r2SCAN shifted to the HSE06 gap + SOC run on TlBCl4 (P-421c, tetragonal) finished: optical absorption edge at 1 μm⁻¹ (direct transitions only) = 5.30 eV, calculated energy difference ΔE (absorption onset minus band gap) = 0.06 eV, optical absorption edge at 10 μm⁻¹ (direct transitions only) = 5.40 eV, coefficient of direct absorption for 589 nm light = 0.00 per μm, ideal solar cell efficiency for a 0.5 μm thick absorber with direct absorption only = 0.0 %
r2SCAN+rVV10 with HSE06 band edges run on Al4(P2S6)3 (C2, monoclinic), S-site F, site 4c at 0.08 0.02 0.76, in the growth that favours it most (remark: further charges may be stable) finished: formation energy E_f of the defect with charge +1 for a Fermi level at the top of the valence band = 0.36 eV, formation energy E_f of the defect with charge 0 for a Fermi level at the top of the valence band = 1.71 eV, formation energy E_f of the defect with charge -1 for a Fermi level at the top of the valence band = 2.94 eV
DFT-r2SCAN run on Zr2TiNi4As4 (Pm, monoclinic) finished: Zr 4d PDOS at EF (states/eV/Zr atom) = 0.31, Ti 3d PDOS at EF (states/eV/Ti atom) = 0.58, Ni 3d PDOS at EF (states/eV/Ni atom) = 0.21, As 4s PDOS at EF (states/eV/As atom) = 0.006, As 4p PDOS at EF (states/eV/As atom) = 0.072
r2SCAN+rVV10 run on CsCl-type cesium bromide (Pm-3m, cubic) finished: formation enthalpy = -2.06 eV per atom [observed: formation enthalpy = -400 kJ/mol (298 K)]
r2SCAN+U run on Sr3NiPtO6 (R-3c, rhombohedral) finished: Pt–O nearest-neighbor distance = 2.02 Å, Ni–O nearest-neighbor distance = 2.18 Å, Sr–O nearest-neighbor distance = 2.48 Å
DFT-r2SCAN run on CaTa4N6 (Cmcm, orthorhombic) finished: Ta–N nearest-neighbor distance = 1.94 Å, Ca–N nearest-neighbor distance = 2.42 Å
DFT-r2SCAN run on Ru2Zn6Ga (C2/m, monoclinic) (remark: metallic, and in good metals electrons carry most of the heat) finished: Pugh's ductility index (B/G) = 2.75, P-wave velocity VP = 4.78 km s⁻¹, transverse sound velocity = 2.37 km s⁻¹, mean acoustic wave velocity = 2.66 km s⁻¹, Debye characteristic temperature = 330 K, theoretical minimum κL = 0.92 W/(m·K)
DFT-r2SCAN run on Ba2Al2O5 (Imma, orthorhombic) finished: barium 5p occupation number per atom = 5.8, barium 5p band centre (filled states only, valence band top at zero) = -10.23 eV, aluminum 3p occupation number per atom = 0.8, aluminum 3p band centre (filled states only, valence band top at zero) = -3.60 eV, oxygen 2p occupation number per atom = 5.3, oxygen 2p band centre (filled states only, valence band top at zero) = -2.05 eV
DFT-HSE06 run on GaAl2N3 (Cc, monoclinic), N-site C, site 4a at 0.37 0.41 0.12 finished: (3+/+) defect level below the bottom of the conduction band = 4.56 eV, (+/0) defect level above the top of the valence band = 0.57 eV, donor ionization energy (+/0) = 4.00 eV, acceptor ionization energy (0/−) = 1.56 eV, (0/−) defect level below the bottom of the conduction band = 3.01 eV
DFT-r2SCAN run on Ti2RhAu6 (C2/m, monoclinic) finished: titanium electric field gradient (Vzz) = 0.35 ×10²¹ V/m², Ti quadrupolar asymmetry parameter ηQ = 0.91, magnitude of the Ti quadrupole coupling constant = 2.08 MHz, highest pure quadrupole resonance frequency of titanium = 0.405 MHz, rhodium electric field gradient (Vzz) = -8.48 ×10²¹ V/m², Rh quadrupolar asymmetry parameter ηQ = 0.42
DFT-HSE06 run on C26H36Cd2N2S6 (P-1, triclinic) finished: calculated smallest direct band-gap energy Eg,dir = 3.57 eV, calculated band gap including spin-orbit coupling = 3.57 eV
r2SCAN+rVV10 run on Fd-3m ZnAl2O4(111) on Pbcm PbO(100) finished: shortest interfacial contact distance = 1.74 Å